Computed values

* Mg$_3$VS$_4$ [Cmmm]: r2SCAN meta-GGA unit cell volume 275.7 Å³, number of atoms in the cell 16, volume per atom 17.23 Å³
* RhPt$_3$ [Pmmm]: DFT (PBEsol) unit cell volume (4 atoms) 58.54 Å³
* Si$_3$TiO$_8$ [Cmmm]: AM05+U unit cell volume 233.6 Å³, number of formula units Z 2
* Ta$_2$Co$_3$Ni$_3$Al$_4$ [I4/mmm]: HSE12s unit cell volume (24 atoms) 292.4 Å³
* Y3Zn11 [Immm]: r2SCAN meta-GGA unit cell volume (28 atoms) 487.8 Å³
* gallium nitride (GaN): r2SCAN meta-GGA unit cell volume 45.75 Å³, number of formula units Z 2, volume per atom 11.44 Å³
* silicon-II: revPBE+D3(BJ) unit cell volume 57.07 Å³, number of atoms in the cell 4
* Ti2VMoS8 [Pmm2]: rev-vdW-DF2 unit cell volume (Z = 1) 217.5 Å³, volume per atom 18.12 Å³
* Ti5Ge3 [P63/mcm]: r2SCAN meta-GGA unit cell volume (Z = 2) 256.3 Å³
* InHfZr$_4$N$_4$ [Cm]: DFT (PBEsol) unit cell volume (20 atoms) 286.9 Å³
* Cd$_2$HgSSeTe [C2]: PET-OMat-S (machine-learned potential) unit cell volume 740.5 Å³, number of atoms in the cell 24
* YAgZn [P$\bar{6}$m2]: r2SCAN meta-GGA unit cell volume 63.27 Å³, number of atoms in the cell 3